Calculations on a neutral P vacancy (4-fold site) in BaCu2P2 in P4/nmm (30-atom cell, from the pure elements) with r2SCAN+SOC (remark: doubtful: it includes the strain energy of another functional's geometry) yield a defect formation energy of 0.33 eV.

With r2SCAN+rVV10, we obtain for Cd(NO<sub>3</sub>)<sub>2</sub>·4H<sub>2</sub>O in Fdd2 an electron effective mass m* of 20.00 m0.

Calculations on Zr2Pd2AlBi in I-42d with HSE06 + SOC yield an intrinsic a-axis conductivity per unit relaxation time (σ<sub>a</sub>/τ) at T = 600 K of 0.014 ×10¹⁸ per Ω m s, an intrinsic a-axis conductivity per unit relaxation time (σ<sub>a</sub>/τ) at T = 900 K of 0.25 ×10¹⁸ per Ω m s, an intrinsic electrical conductivity in the c direction divided by the relaxation time at 600 K of 0.0095 ×10¹⁸ per Ω m s and an intrinsic electrical conductivity in the c direction divided by the relaxation time at 900 K of 0.18 ×10¹⁸ per Ω m s.

With r2SCAN+rVV10, we obtain for tetradymite-type Sb<sub>2</sub>SeTe<sub>2</sub> (+6.75% [1-100]/[0001] shear strain) a strain-induced change in total energy of 5.136 meV/atom and a shear component of the stress tensor of 0.574 GPa.

With r²SCAN, we obtain for a complex of Hf-site Sr and an interstitial F atom in monoclinic HfO<sub>2</sub> (remark: Sr_Hf–F_i(0) can rearrange into a lower defect; the host may rearrange around Sr_Hf–F_i(0); Sr_Hf–F_i can rearrange into a lower defect; the host may rearrange around Sr_Hf(0); the host may rearrange around F_i(0); F_i can rearrange into a lower defect) an E<sub>bind</sub> ((Sr<sub>Hf</sub>-F<sub>i</sub>)<sup>0</sup> formed from Sr<sub>Hf</sub><sup>0</sup> + F<sub>i</sub><sup>0</sup>, isolated defects minus complex) of 1.85 eV.

With r²SCAN, we obtain for La3RhPd2InSn2 in Amm2 an optical absorption per unit volume of a small spherical particle in water between 400 and 700 nm of 15 μm²/μm³ and an optical absorption per unit volume of a small spherical particle in water between 700 and 1350 nm of 5.1 μm²/μm³.

With r²SCAN, we obtain for B<sub>6</sub>Ta<sub>2</sub>V in P6/mmm an imaginary part of the interband dielectric function at 3 eV of 8.9 and an imaginary part of the interband dielectric function at 5 eV of 9.2.

With HSE, we obtain for Lu<sub>2</sub>S<sub>7</sub>Zr<sub>2</sub> in Fd-3m a calculated direct band gap of 1.351 eV.

Calculations on an interstitial H atom in BaS<sub>3</sub>Te in Pnma (in the growth limit that most favours this defect) with r2SCAN+rVV10 with HSE06 band edges yield a formation energy (charge +1, Fermi level at VBM) of -0.07 eV, a formation energy (charge 0, Fermi level at VBM) of 1.62 eV and a formation energy (charge -1, Fermi level at VBM) of 3.09 eV.

With r²SCAN, we obtain for La2Au3GaAl4 in P-4m2 a modulus of the gallium nuclear quadrupole coupling e²Qq/h of 37.0 MHz and a highest-frequency Ga NQR line of 18.5 MHz.

Calculations on Ca<sub>2</sub>Mg<sub>3</sub>Pd<sub>2</sub> in C2/m (+1% equibiaxial strain in (001)) with r²SCAN yield a frequency of the lowest Γ-point optical mode (negative values denote imaginary frequencies) of 75.60 cm^-1.

Calculations on InNScZr<sub>2</sub> in P4/mmm with r²SCAN yield a mean Bader charge on scandium atoms of 1.44 e, a mean Bader charge on zirconium atoms of 1.21 e, a mean Bader charge on indium atoms of -1.78 e and a mean Bader charge on nitrogen atoms of -2.08 e.

Calculations on AgK<sub>2</sub>NbS<sub>4</sub> in Fddd with r2SCAN+rVV10 yield a conduction-band density of states effective mass of 1.84 m0, a hole DOS mass of 2.52 m0, a smallest vertical gap to the next band up among states near the conduction band edge of 0.01 eV, an effective electron mass m<sub>n</sub>* in the direction of lowest mass of 1.31 m0, a largest principal value of the conduction-band effective mass tensor of 2.74 m0 and a splitting between the spin-up and spin-down conduction band minima of 0.00 eV.

Calculations on Ba2Sr(BO3)2 in C2/m with r²SCAN yield a formation energy from the elements of -3.05 eV atom⁻¹.

Calculations on CdLa<sub>2</sub>O<sub>4</sub> in C2/m with r2SCAN shifted to the HSE06 gap yield a photon energy hν at the 1 per micron onset of direct absorption of 4.01 eV, a calculated absorption onset relative to the band gap of 0.27 eV, a photon energy hν at the 10 per micron onset of direct absorption of 5.19 eV, a coefficient of direct absorption for 589 nm light of 0.00 per μm and an ideal solar conversion efficiency of a 0.5 micron thick PV cell without phonon-assisted absorption of 0.2 %.

With r2SCAN+SOC, we obtain for a neutral Sn interstitial in Ba2Mg4Sn3Sb in P-4m2 (40-atom cell) (remark: doubtful) a density of states within about 0.4 eV of the Fermi energy of 0.197 states/eV per atom.

With r2SCAN+U, we obtain for Ni3(O2)4 in R-3 a dω_max/dP of 0.6 cm-1/GPa, a Gruneisen parameter of the highest phonon mode of 0.07, a lowest mode gamma of vibrations at 50 cm-1 or higher of 0.07 and a bulk modulus of 124 GPa.

With r²SCAN, we obtain for CaGa<sub>4</sub>O<sub>8</sub>Pb in Imm2 a mean Bader charge on calcium atoms of 1.64 e, a mean Bader charge on lead atoms of 1.45 e, a mean Bader charge on gallium atoms of 1.91 e and a mean Bader charge on oxygen atoms of -1.34 e.

With r2SCAN+U, we obtain for SmCoB5O10 in P21/c a cobalt electric field gradient (V<sub>zz</sub>) of 7.72 ×10²¹ V/m², a η<sub>Q</sub>(Co) of 0.79, a modulus of the cobalt nuclear quadrupole coupling e²Qq/h of 78.4 MHz and a highest-frequency Co NQR line of 15.7 MHz.

Calculations on CrIr<sub>6</sub>V<sub>3</sub> in P2<sub>1</sub>/m with r²SCAN yield an atomic volume of 13.7 Å³/atom.

With r2SCAN+rVV10, we obtain for CmSbBr<sub>6</sub> in C2 an effective hole mass in the layer plane of 2.1 m0, a density of states effective mass of holes of 2.6 m0, a valence band effective density of states N<sub>v</sub> at 300 K of 1e+20 per cm³, an energy separation to the next valence band of the same spin of 0.58 eV and an energy distance to the opposite-spin VBM of 0.06 eV.

With r2SCAN+U, we obtain for Cu<sub>3</sub>O<sub>12</sub>Rb<sub>2</sub>Se<sub>4</sub> in P-1 an energy above the hull (EAH) of 0.0 meV/atom and a mass density of 4.39 g/cm^3.

Calculations on Sr2Ag4GaSn3 in P-4m2 with r²SCAN yield a mean Bader charge on strontium atoms of 1.42 e, a mean Bader charge on silver atoms of -0.56 e, a mean Bader charge on gallium atoms of -0.03 e and a mean Bader charge on tin atoms of -0.19 e.

With r²SCAN, we obtain for PbTh<sub>7</sub> in Fm-3m a formation energy from the elements of -0.10 eV atom⁻¹.